Calculated properties

According to PBE, AlSc3O6 (Cm) has a volume of the conventional unit cell of 231.2 Å³ and a number of atoms in the cell of 20.
According to r²SCAN-L, Al2 Nb3 W1 (P4/mmm, no. 123) has a volume of the conventional unit cell of 100.6 Å³ and a number of atoms in the cell of 6.
At the PBE+D3(BJ) level, Ga2 In1 S1 Se2 (Cm, no. 8) shows a volume of the conventional unit cell of 602.4 Å³, a number of formula units Z of 4 and a volume per atom of 25.10 Å³.
At the r²SCAN level, N1 S1 Ta1 (C2/m, no. 12) shows a volume of the conventional unit cell (24 atoms) of 468.8 Å³ and a volume per atom of 19.54 Å³.
At the r²SCAN+rVV10 level, chalcopyrite MgSiN2 (I-42d) shows a volume of the conventional unit cell (Z = 4) of 167.8 Å³ and a volume per atom of 10.49 Å³.
According to HSE06, K1 Na1 O6 Zr2 (Cm, no. 8) has a volume of the conventional unit cell of 281.7 Å³ and a number of atoms in the cell of 20.
According to r²SCAN, MgPdAs (Pnma) has a volume of the conventional unit cell (12 atoms) of 206.4 Å³.
According to vdW-DF-cx, Pd1 Pt1 Se2 (Pmmm, no. 47) has a volume of the conventional unit cell of 86.16 Å³ and a number of formula units Z of 1.
According to HSE06, Ca1 Li1 N1 (Pnma, no. 62) has a volume of the conventional unit cell (Z = 4) of 169.0 Å³.
At the vdW-DF2 level, GaAl3Sb4 (Pmm2) shows a volume of the conventional unit cell of 258.6 Å³, a number of atoms in the cell of 8 and a volume per atom of 32.33 Å³.
According to SevenNet-0 (machine-learned potential), Ga1 In1 O6 Sc2 (P-6m2, no. 187) has a volume of the conventional unit cell of 123.9 Å³ and a number of formula units Z of 1.
According to OFR2, Ru1 Y2 Zn1 (P4/mmm, no. 123) has a volume of the conventional unit cell (4 atoms) of 82.51 Å³.
According to PBE, Fe1 Li1 Ni1 Pt1 (Pmmm, no. 47) has a volume of the conventional unit cell of 50.30 Å³ and a number of formula units Z of 1.
According to PBEsol, Zn2AgB (R3m) has a volume of the conventional unit cell (hexagonal axes) of 156.0 Å³, a number of atoms in the cell of 12 and a volume per atom of 13.00 Å³.
According to rVV10, In1 K1 S2 (C2/c, no. 15) has a volume of the conventional unit cell (Z = 16) of 1820 Å³.
According to r²SCAN, Hf1 Sc1 Si1 (Amm2, no. 38) has a volume of the conventional unit cell (Z = 10) of 602.1 Å³.
According to HSE06+D3, S4 Se2 Sn2 Zr1 (Cm, no. 8) has a volume of the conventional unit cell (Z = 2) of 445.5 Å³ and a volume per atom of 24.75 Å³.
According to r²SCAN+U, FeSn2F6 (C2) has a volume of the conventional unit cell (Z = 2) of 293.6 Å³ and a volume per atom of 16.31 Å³.
At the PBEsol level, Mg6 S2 Se1 Te3 (P1, no. 1) shows a volume of the conventional unit cell (12 atoms) of 337.1 Å³.
At the vdW-DF-C09 level, β1-PdZn shows a volume of the conventional unit cell of 27.34 Å³ and a number of atoms in the cell of 2.
At the MACE-MPA-0 (machine-learned potential) level, C4 Ge1 Sn1 Ta4 (I-4, no. 82) (remark: doubtful: it relaxed to a cell whose proportions differ from the given one's by over 8%) shows a volume of the conventional unit cell of 324.6 Å³ and a number of formula units Z of 2.
At the PBEsol level, ordered Ta2.5Nb1.5Si3 (Amm2, no. 38) shows a volume of the conventional unit cell (28 atoms) of 439.1 Å³.
According to r²SCAN+rVV10, As4 S3 (R-3m, no. 166) has a volume of the conventional unit cell (hexagonal axes) of 451.4 Å³, a number of formula units Z of 3 and a volume per atom of 21.49 Å³.
At the PBEsol level, La5Ga2 (Ibam) shows a volume of the conventional unit cell of 800.3 Å³ and a number of formula units Z of 4.